Simulation summary

According to r2SCAN+rVV10, K2BeSnS4 (I-4) has an energy above the hull (EAH) of 28 meV atom⁻¹, an E_coh of 3.80 eV/atom, a ρ of 2.85 g/cc and an energy of formation including the spin-orbit interaction of -1.106 eV/atom.
At the r2SCAN meta-GGA level, Ag4S5Ti (I4, tetragonal) shows an energy above the hull (EAH) of 75 meV atom⁻¹, an E_coh of 3.55 eV/atom and a ρ of 5.34 g/cc.
At the r2SCAN+rVV10 level, GeHgI2 (R3m, rhombohedral) shows an energy above the hull (EAH) of 113 meV atom⁻¹, an E_coh of 2.08 eV/atom, a ρ of 6.11 g/cc and an energy of formation including the spin-orbit interaction of -0.119 eV/atom.
At the r2SCAN meta-GGA level, Ba2F6Pd (Cmce, orthorhombic) shows an energy above the hull (EAH) of 0.0 meV atom⁻¹, an E_coh of 4.77 eV/atom and a ρ of 5.01 g/cc.
According to r2SCAN+rVV10, Cl8NbOP (Pnma, orthorhombic) has an energy above the hull (EAH) of 0.0 meV atom⁻¹, an E_coh of 3.62 eV/atom and a ρ of 2.50 g/cc.
According to r2SCAN meta-GGA, Ba2N8Si5 (Pmn21, orthorhombic) has an energy above the hull (EAH) of 0.0 meV atom⁻¹, an E_coh of 5.75 eV/atom and a ρ of 4.63 g/cc.
According to r2SCAN meta-GGA, Be2MgRb2Se4 (C2/m, monoclinic) has an energy above the hull (EAH) of 31 meV atom⁻¹, an E_coh of 3.54 eV/atom and a ρ of 4.05 g/cc.
According to r2SCAN meta-GGA, AgF6TlZn (P-31c, trigonal) has an energy above the hull (EAH) of 44 meV atom⁻¹, an E_coh of 3.28 eV/atom, a ρ of 6.08 g/cc and an energy of formation including the spin-orbit interaction of -1.968 eV/atom.
According to r2SCAN+U, F4HPu (Cmcm, orthorhombic) has an energy above the hull (EAH) of 54 meV atom⁻¹ and a ρ of 6.36 g/cc.
According to r2SCAN meta-GGA, RbBaF6 (Pm-3) has an energy above the hull (EAH) of 0.0 meV atom⁻¹, an E_coh of 3.37 eV/atom and a ρ of 4.14 g/cc.
At the r2SCAN+rVV10 level, CsI6K2Pu (R3, rhombohedral) shows an energy above the hull (EAH) of 60 meV atom⁻¹, an E_coh of 3.08 eV/atom, a ρ of 4.07 g/cc and an energy of formation including the spin-orbit interaction of -1.546 eV/atom.
According to r2SCAN meta-GGA, beta-K2SO4-type barium orthosilicate has an energy above the hull (EAH) of 0.0 meV atom⁻¹, an E_coh of 6.14 eV/atom and a ρ of 5.44 g/cc. In experiments on it, the density is 5.4 g/cm³.
At the r2SCAN meta-GGA level, double perovskite Ba2NbO6Sc shows an energy above the hull (EAH) of 0.0 meV atom⁻¹, an E_coh of 6.58 eV/atom and a ρ of 6.04 g/cc.
At the r2SCAN meta-GGA level, MgIn2GeN4 (I-42m) shows an energy above the hull (EAH) of 40 meV atom⁻¹, an E_coh of 4.07 eV/atom and a ρ of 5.84 g/cc.
At the r2SCAN meta-GGA level, AgF3Fr (I4/mcm, tetragonal) shows an energy above the hull (EAH) of 0.0 meV atom⁻¹, a ρ of 6.93 g/cc and an energy of formation including the spin-orbit interaction of -2.046 eV/atom.
At the r2SCAN+U+rVV10 level, Br2Cu3O6Se2 (C2/m, monoclinic) shows an energy above the hull (EAH) of 8 meV atom⁻¹ and a ρ of 4.80 g/cc.
According to r2SCAN+U, Ce2F4Te (R-3m, rhombohedral) has an energy above the hull (EAH) of 0.0 meV atom⁻¹ and a ρ of 6.50 g/cc.
At the r2SCAN+U+rVV10 level, AsI6KV (P312, trigonal) shows an energy above the hull (EAH) of 42 meV atom⁻¹, a ρ of 4.38 g/cc and an energy of formation including the spin-orbit interaction of -0.667 eV/atom.
At the r2SCAN meta-GGA level, La2O7Pt2 (Fd-3m, cubic) shows an energy above the hull (EAH) of 1 meV atom⁻¹, an E_coh of 5.68 eV/atom, a ρ of 8.85 g/cc and an energy of formation including the spin-orbit interaction of -2.141 eV/atom.
According to r2SCAN+rVV10, C8H7EuO9S (P-1) has an energy above the hull (EAH) of 137 meV atom⁻¹, an E_coh of 5.17 eV/atom and a ρ of 2.60 g/cc.
According to r2SCAN+U, Mo4Na4O16Pu (I41/a, tetragonal) has an energy above the hull (EAH) of 0.0 meV atom⁻¹ and a ρ of 4.33 g/cc.
At the r2SCAN+U+rVV10 level, NaMnIBr2 (P21/m) shows an energy above the hull (EAH) of 46 meV atom⁻¹, a ρ of 3.99 g/cc and an energy of formation including the spin-orbit interaction of -1.298 eV/atom.
At the r2SCAN meta-GGA level, Bi6O12Te (R-3, rhombohedral) shows an energy above the hull (EAH) of 12 meV atom⁻¹, an E_coh of 3.91 eV/atom, a ρ of 8.79 g/cc and an energy of formation including the spin-orbit interaction of -1.127 eV/atom.
At the r2SCAN+rVV10 level, OSr2Te (Cmcm, orthorhombic) shows an energy above the hull (EAH) of 97 meV atom⁻¹, an E_coh of 4.75 eV/atom, a ρ of 4.72 g/cc and an energy of formation including the spin-orbit interaction of -2.440 eV/atom.